1. GdScSi$_4$ (I-4m2, no. 119): r²SCAN (remark: another spin order may be lower) total spin moment per formula unit 7.00 μB
2. IrCo$_4$ (I4/mmm, no. 139): PW91 (remark: another spin order may be lower) total spin moment 5.96 μB/formula unit
3. NbTaCr$_2$C$_4$ (R-3m, no. 166): HLE17 (remark: another spin order may be lower) total moment μ$_{tot}$ 4.87 μB per formula unit
4. CoHfS$_3$ (C2/m, no. 12): r2SCAN+rVV10 total spin moment 0.00 μB/formula unit
5. Cs12Cr5O16F7 (R-3m): r2SCAN+U (remark: the magnetic order is undecided) magnetic moment 3.00 μB per formula unit
6. RbCrS$_2$ (R3m, no. 160): HLE16 (remark: another spin order may be lower) total moment μ$_{tot}$ 3.0 μB per formula unit
7. KGeBr$_3$ (potassium germanium bromide) (P2$_1$/m, no. 11): r²SCAN net moment per formula unit 0.00 μB
8. NaCa$_2$CrCl$_8$ (P2/m, no. 10): r2SCAN+U+rVV10 net magnetic moment 0.00 μB/formula unit
9. Y$_5$CoLi$_4$ (P4/mmm, no. 123): HSE06 (remark: another spin order may be lower) net magnetic moment 1.39 μB per formula unit
10. FeZn$_5$ (R32, no. 155): HSE06 (remark: not the ground state) net moment per formula unit 2.77 μB
11. K$_2$LuScS$_4$ (R-3m, no. 166): HSE06 magnetic moment 0.00 μB per formula unit
12. La$_2$Pt$_3$Al$_9$ (C2/c, no. 15): r²SCAN total spin moment 0.70 μB/formula unit
13. MgZr4O9 (C2/m): r²SCAN net magnetisation per formula unit 0.00 Bohr magnetons
14. PdBi (C2/m, no. 12): r²SCAN magnetic moment per formula unit 0.00 μB
15. Sr2YSnN3 (I-42m): r²SCAN net magnetic moment 0.00 μB per formula unit
16. YTl$_2$O (P4/nmm, no. 129): r²SCAN total spin moment per formula unit 0.00 μB
17. ScCoZn (Pnma, no. 62): r²SCAN total magnetic moment 0.00 μB/formula unit
18. TaGeSb (P4/nmm, no. 129): PBEsol net moment 0.00 μB/formula unit
19. LaCuTe$_2$ (P3m1, no. 156): r²SCAN net magnetisation per formula unit 0.00 Bohr magnetons
20. Fe$_2$Pt (P-3m1, no. 164): HSE06 (remark: another spin order may be lower) magnetic moment 7.04 μB per formula unit
21. Rb$_2$AgO(NO$_3$) (Pmm2, no. 25): r²SCAN net moment per formula unit 0.00 μB
22. CeIrSn (P-62m, no. 189): r²SCAN magnetic moment per formula unit 0.2 μB
23. Sr3La(CN2)2F5 (Cm): r²SCAN total spin moment per formula unit 0.00 μB
24. SrV10O15 (Cmce): r2SCAN+U (remark: the magnetic order is undecided) total magnetic moment per formula unit 0.00 μB